Calculated properties

According to r2SCAN+rVV10, tetragonal Ba$_3$Bi$_2$ (I$\bar{4}$2d) has a valence-band hole effective mass within the ab plane of 0.51 m₀ and a hole effective mass along c of 1.1 m₀.